Computed values

Task: estimate the SevenNet-l3i5+D3(BJ) (machine-learned potential) result for CsRbHgO2 (space group I4mm, No. 107).
Answer: lowest zone-center optical phonon frequency (negative if imaginary) 50.76 1/cm

Task: estimate the r²SCAN with HSE06 band edges result for nitrogen on the oxygen site (NO) in Na8Ga2O7 (space group P21/c, No. 14) (atomic position 4e: 0.4, 0.7, 0.72).
Answer: (0/-) CTL above the VBM 2.43 eV and (0/-) CTL below the CBM 1.55 eV

Task: estimate the LDA result for NaNCO (space group R3m, No. 160).
Answer: hole effective mass m_h* harmonically averaged over directions 2.375 m0

Q: What does HSE06 give for BaMg2N2 (space group I4/mmm)?
A: The calculated smallest direct band-gap energy E_g,dir is 2.82 eV and the calculated band gap including spin-orbit coupling is 2.43 eV.